First-principles data

At the r2SCAN level, MoWNb2 (C2/m) shows a unit cell volume of 133.7 Å³ and a number of formula units Z of 2.
According to r2SCAN+rVV10, SrRa2Br6 (Immm) has a unit cell volume (Z = 2) of 680.8 Å³.
At the HSE06 level, MgH2 (I41/amd) shows a unit cell volume (12 atoms) of 134.9 Å³.
At the MS2 level, fluorite-type In2Au shows a unit cell volume of 279.5 Å³ and a number of formula units Z of 4.
At the r2SCAN level, Rh4La3P4 (Immm) shows a unit cell volume (22 atoms) of 409.6 Å³ and a volume per atom of 18.62 Å³.
At the PBEsol level, Ga2RhZn3 (Immm) shows a unit cell volume (Z = 2) of 188.1 Å³.
According to r2SCAN, SnMgCa (P-62m) has a unit cell volume of 240.7 Å³ and a number of atoms in the cell of 9.
At the r2SCAN+rVV10 level, Ca2SnGeCl8 (P-1) shows a unit cell volume of 330.3 Å³ and a number of formula units Z of 1.
At the r2SCANh level, In11Ga12Ge2P23 (Pm) shows a unit cell volume (48 atoms) of 1089 Å³.
At the r2SCAN level, PdCsBr3 (C2/m) shows a unit cell volume (20 atoms) of 750.5 Å³.
At the r2SCAN level, pyrite-type RuTe2 shows a unit cell volume (12 atoms) of 267.1 Å³.
At the LDA level, hR24-WB3 (R-3m) shows a unit cell volume (hexagonal axes) of 215.0 Å³ and a number of formula units Z of 6.